[r²SCAN] cubic perovskite SrFeO3 in Pm-3m, +1.5% uniaxial strain along [001]: lowest optical phonon frequency at Γ (imaginary shown as negative) = 164.6 cm^-1
[PBEsol] Al2GeSe in I-42d, under biaxial strain of +2% in the (001) plane: lowest optical phonon frequency at Γ (imaginary shown as negative) = 81.87 cm^-1